r2SCAN+U run on Fe1 Mo3 O6 in #7 finished: magnetic moment = 2.0 μB/formula unit
HSE06 run on Li2 O8 Ti3 V1 in #212 (remark: not the ground state) finished: magnetic moment = 3.00 μB/formula unit
r2SCAN+rVV10 run on CsBrO4 (cesium perbromate) in #141 finished: magnetic moment = 0.00 μB/formula unit
r²SCAN run on Ba1 O3 Sn2 in #15 finished: magnetic moment = 0.00 μB/formula unit
r2SCAN+U run on Bi2 Cd1 Mn1 O6 in #15 (remark: the magnetic order is undecided) finished: magnetic moment = 3.0 μB/formula unit
r²SCAN run on B2 Be1 W1 in #62 finished: magnetic moment = 0.00 μB/formula unit
r2SCAN+rVV10 run on F4 Mo1 O6 V2 in #4 finished: magnetic moment = 0.00 μB/formula unit
r²SCAN run on Mo1 S1 Sc2 in #166 (remark: another spin order may be lower) finished: magnetic moment = 1.48 μB/formula unit
PW91 run on Co1 Ni1 Rh4 S8 in #216 (remark: another spin order may be lower) finished: magnetic moment = 1.00 μB/formula unit
r²SCAN run on C3 Ta1 V5 in #12 finished: magnetic moment = 0.00 μB/formula unit
r2SCAN+U run on Ni3TeO6 (nickel orthotellurate) in #14 finished: magnetic moment = 0.00 μB/formula unit
r²SCAN run on ZrTiZn2 in Fm-3m finished: magnetic moment = 0.00 μB/formula unit
r2SCANh run on Ba2 Mn2 O11 Sm2 Ti1 Zn1 in #1 (remark: 4f moments left out) finished: magnetic moment = 4.00 μB/formula unit
SCAN run on MnI2 (manganese iodide) in #164 (remark: in its own antiferromagnetic order) finished: magnetic moment = 0.00 μB/formula unit
r2SCAN+U run on VPO3 in P-31c finished: magnetic moment = 3.0 μB/formula unit
r²SCAN run on B11 Ti6 Tl1 in #187 finished: magnetic moment = 0.00 μB/formula unit